DFT results

Task: estimate the r²SCAN result for SrAlSbO4 (space group P-1).
Answer: unit-cell volume 416.9 Å³ and number of formula units Z 4

Task: estimate the SevenNet-0 (machine-learned potential) result for IrNi12Ga3 (space group P4/mmm).
Answer: conventional cell volume 184.4 Å³ and number of formula units Z 1

Q: What does r2SCAN+rVV10 give for the strontium arsenide SrAs3 (space group C2/m)?
A: The cell volume (16 atoms) is 399.8 Å³.

Q: What does GGA-PBEsol give for Sc3Ge2Se3 (space group I4/mmm)?
A: The cell volume is 319.2 Å³, the number of atoms in the cell is 16 and the volume per atom is 19.95 Å³.

Task: estimate the r²SCAN result for the samarium rhodium sulfide SmRhS3 (space group Pnma).
Answer: unit cell volume 372.4 Å³, number of formula units Z 4 and volume per atom 18.62 Å³

Q: What does GGA-PBEsol give for YSi2TaS8 (space group I-4m2)?
A: The unit cell volume is 502.6 Å³, the number of formula units Z is 2 and the volume per atom is 20.94 Å³.

Q: What does PBE+U give for the lanthanum scandium manganese oxide La3ScMn2O8 (space group P4mm)?
A: The volume of the unit cell is 199.9 Å³ and the number of atoms in the cell is 14.

Task: estimate the r²SCAN result for Mg5Ag4 (space group I4/mmm).
Answer: unit cell volume 335.5 Å³, number of atoms in the cell 18 and volume per atom 18.64 Å³